Computed values

formula	space group	system	method	remark	result
rhombohedral KBa3US6	R-3c	-	r2SCAN+rVV10	-	average volume per atom 28.9 Å^3/atom
monoclinic KLaGeSe4	P2_1	-	r2SCAN + spin-orbit coupling	-	spin-splitting energy ΔE (VB) 15 meV; valence-band spin-splitting coefficient α 0.20 eV Å; conduction-band spin splitting Δ_c 0.00 meV
Al4SnSe7	Pc	interstitial Al, in the growth that favours it most	r2SCAN+rVV10 with HSE06 band edges	further charges may be stable	defect formation energy ΔH_D,q (q = +3, E_F = E_V) -1.75 eV; defect formation energy ΔH_D,q (q = +2, E_F = E_V) -0.97 eV; defect formation energy ΔH_D,q (q = +1, E_F = E_V) 0.07 eV; defect formation energy ΔH_D,q (q = 0, E_F = E_V) 2.76 eV; defect formation energy ΔH_D,q (q = -1, E_F = E_V) 5.08 eV
rhombohedral SrCdBiI	R-3m	-	r2SCAN+rVV10	-	electric field gradient V_zz at Sr 0.79 ×10²¹ V/m²; Sr-site field-gradient asymmetry parameter 0.00; size of the Sr NMR quadrupolar coupling C_Q 5.84 MHz; frequency of the uppermost Sr NQR line 0.973 MHz; electric field gradient V_zz at Cd 0.035 ×10²¹ V/m²; Cd-site field-gradient asymmetry parameter 0.00
tetragonal Sr3GeO5	P4/ncc	interstitial H atom	r2SCAN with HSE06 band edges	-	trap level E_t − E_v (-/+) 3.54 eV; trap depth E_c − E_t (-/+) 1.09 eV
trigonal MnInGaF6	P312	-	r2SCAN+U	-	mean Mn on-site force constant 167 N/m; mean In on-site force constant 24 N/m; mean Ga on-site force constant 360 N/m; mean F on-site force constant 109 N/m
Ba2SbBr	C2/c	-	r2SCAN+rVV10	-	per-atom electron population of the occupied Ba(5p) states 6.0; Ba 5p-band center vs. VBM (occupied states) -13.44 eV; per-atom electron population of the occupied Sb(5s) states 1.8; Sb 5s-band center vs. VBM (occupied states) -7.44 eV; per-atom electron population of the occupied Sb(5p) states 5.0; Sb 5p-band center vs. VBM (occupied states) -0.63 eV
tetragonal Ti4ReN2	I4/mmm	spin-orbit: if heavy	Eliashberg theory (on r2SCAN's linear response, with PBEsol's spin-orbit correction)	-	isotropic Migdal–Eliashberg critical temperature 0.1 K; anisotropic Eliashberg Tc with the r2SCAN functional (incl. SOC correction, if any) 5.4 K; electron-phonon coupling constant 0.34; logarithmic moment ω_log of the Eliashberg spectral function at the r2SCAN level, after any spin-orbit correction 31.2 meV; linear specific heat coefficient γ_el (r2SCAN, incl. any SOC correction) 7.81 mJ/(mol K²); clean-limit λ_L (r2SCAN, SOC-corrected where applicable) 58 nm
orthorhombic KV4O10	Cmcm	-	r2SCAN+U	-	T_vis of a 10 nm film 88 %; spectral width of the hyperbolic regime 0.34 eV; average imaginary part of the interband relative permittivity (800–2500 nm) 1.7
HfPd5In4	P4/mmm	(110) surface, 4.7 Å film	DFT (r2SCAN)	-	avg. NN distance r_NN 2.726 Å; slab thickness between the outermost nuclei 2.886 Å; shortest interatomic distance 2.648 Å
orthorhombic W3VCN	Imm2	-	MACE-MPA-0 (machine-learned potential)	-	ΔE_f -0.15 eV/atom
Mg2GeS4	Pnma	Ge vacancy, in the growth that favours it most	r2SCAN with HSE06 band edges	further charges may be stable	defect formation energy ΔH_D,q (q = -3, E_F = E_V) 10.03 eV; defect formation energy ΔH_D,q (q = -4, E_F = E_V) 13.10 eV
Ti4GeSi3	P21/m	dilute As solute	DFT (r2SCAN)	it replaces Ge; with a chemical potential of 0.0 eV for the replaced atom	dissolution energy from the elemental solute -0.15 eV
monoclinic Sb2S3	C2/m	-	HSE06 + spin-orbit coupling	-	undoped thermopower S at 900 K with relaxation time inversely proportional to the DOS -814 uV/K
orthorhombic Sr4CoTiO8	Cmmm	-	r2SCAN+U	-	effective mass of electrons along the crystallographic c axis 3.2 m₀; a-axis electron effective mass 3.2 m₀; electron mass parallel to the b-axis 20 m₀
tetragonal CaZnBi2	P4/nmm	-	DFT (r2SCAN)	-	principal plasma energy ratio ħω_p,mid/ħω_p,max 1; flat-surface solar absorptance 45 %; luminous transmittance in daylight (200 nm film) 0.00 %; localized surface plasmon resonance quality factor −ε_1/ε_2 at 555 nm 0.00; reflectance at 555 nm 50 %; 555 nm reflectivity contrast between light polarizations 5 points